DFT results

compound; symmetry; functional; remark; result
silicon-carbon-nitrogen-hydrogen glass (23 at.% Si, 46 at.% C, 14 at.% N and 17 at.% H, 1.939 g/cc); -; r2SCAN+rVV10; a learned potential made the glass; "elastic modulus (E) 109.369 GPa; mean coordination 3.262; average bond length d_avg 1.697 angstrom; ΔEf 0.074 eV atom⁻¹; pressure -2.603 GPa"
silicon-carbon-nitrogen-hydrogen glass (24 at.% Si, 37 at.% C, 28 at.% N and 11 at.% H, 2.268 g/cc); -; r2SCAN+rVV10; a learned potential made the glass; "elastic modulus (E) 162.090 GPa; mean coordination 3.257; average bond length d_avg 1.672 angstrom; ΔEf -0.223 eV atom⁻¹; pressure -3.469 GPa"
amorphous B55C45 at 1.719 g/cm³; -; r2SCAN+rVV10; a learned potential made the glass; "elastic modulus (E) 160.072 GPa; mean coordination 3.803; average bond length d_avg 1.630 angstrom; ΔEf 0.424 eV atom⁻¹; pressure -4.061 GPa"
Si-N-B glass (18 at.% N and 5 at.% B, balance Si, 2.387 g/cc); -; r2SCAN+rVV10; a learned potential made the glass; "elastic modulus (E) 134 GPa; mean coordination 3.79; average bond length d_avg 2.168 angstrom; ΔEf -0.0760 eV atom⁻¹; pressure -1.3 GPa"
silicon-carbon-nitrogen-hydrogen glass (58 at.% Si, 15 at.% C, 5 at.% N and 22 at.% H, 1.983 g/cc); -; r2SCAN+rVV10; a learned potential made the glass; "elastic modulus (E) 81.884 GPa; average bond length d_avg 2.162 angstrom; ΔEf 0.145 eV atom⁻¹; pressure -2.543 GPa"
silicon-boron-nitrogen-hydrogen glass (22 at.% Si, 37 at.% B, 25 at.% N and 16 at.% H, 2.419 g/cc); -; r2SCAN+rVV10; a learned potential made the glass; "elastic modulus (E) 187.396 GPa; mean coordination 3.940; average bond length d_avg 1.776 angstrom; ΔEf -0.348 eV atom⁻¹; pressure 3.310 GPa"
LaNi2SnP; P4/nmm; r²SCAN; -; "elastic modulus (E) 96.1 GPa; Poisson ratio (ν) 0.35; ρ_calc 7.45 g cm⁻³; bulk modulus −V(∂P/∂V) 110 GPa; K/μ 3.09; speed of sound (longitudinal) 4.59 km s⁻¹"
C-Si glass (17 at.% Si, balance C, 2.499 g/cc); -; r2SCAN+rVV10; a learned potential made the glass; "elastic modulus (E) 268.193 GPa; mean coordination 3.364; average bond length d_avg 1.631 angstrom; ΔEf 0.567 eV atom⁻¹; pressure -0.936 GPa"